DFT results

Ge1 Pt1 Se1 [P2_13]; r²SCAN; density: 10.34 g/cm³; energy above competing phases: 22 meV/atom; cohesive energy: 4.62 eV/atom [lab value: Ge1 Pt1 Se1 (orthorhombic, Pca21): density 10.52 g/cm³ (X-ray density)]
Cs1 F7 Ge2 [P2]; r2SCAN+rVV10; density: 3.76 g/cm³; energy above competing phases: 92 meV/atom; cohesive energy: 4.14 eV/atom
K3MnO3Br [P63/m]; r²SCAN; density: 2.89 g/cm³; cohesive energy: 3.90 eV/atom
Li1 Pr1 Pt1 Sn1 [P6_3mc]; r²SCAN; density: 8.81 g/cm³; energy above competing phases: 64 meV/atom; states at Fermi level: 0.49 per eV per atom
Ag3SI [R3]; r2SCAN+rVV10; density: 6.97 g/cm³; energy above competing phases: 21 meV/atom; cohesive energy: 2.96 eV/atom [lab value: Ag3SI (β, Pm-3m): density 6.86 g/cm³ (single crystal, measured density)]
Cl1 H1 Zr1 [R-3m]; r²SCAN; density: 4.49 g/cm³; energy above competing phases: 54 meV/atom; cohesive energy: 4.34 eV/atom; states at Fermi level: 0.29 per eV per atom
BaInSe2Cl [Pmc21]; r2SCAN+rVV10; density: 4.95 g/cm³; energy above competing phases: 39 meV/atom; cohesive energy: 4.06 eV/atom
Au2TeSe [Cm]; r2SCAN+D4; density: 9.80 g/cm³; states at Fermi level: 0.132 per eV per atom
tetragonal GeS2 [I-42d]; GGA-PBEsol; density: 3.238 g/cm³; mean distance to the nearest neighbour: 2.229 Å; lattice constant a: 5.580 Å; lattice constant c: 9.009 Å; mean distance from the S site to its 2 nearest neighbours: 2.229 Å [lab value: a = 5.48, c = 9.14 Å (II); GeS2 (orthorhombic, Fdd2): density 2.94 g/cm³ (single crystal)]
CsVF3 [P63/mmc]; r2SCAN+U; density: 4.35 g/cm³
KMnO4 [Pnma]; r²SCAN; density: 2.85 g/cm³; cohesive energy: 4.13 eV/atom [lab value: density 2.7 g/cm³ (293 to 298 K), cohesive energy 2203.8 kJ/mol, or 3.8068 eV per atom (298 K)]
copper dichloride [P2_1/c]; r2SCAN+rVV10; density: 3.64 g/cm³; energy above competing phases: 24 meV/atom; cohesive energy: 3.03 eV/atom [lab value: CuCl2 (C2/m): density 3.39 g/cm³ (293 to 298 K), cohesive energy 2.85 eV per atom (heats of formation)]